First-principles data

We ran r²SCAN on Cu3P8S6Cl3 in Pnma, orthorhombic and found that its energy of formation is -0.38 eV per atom.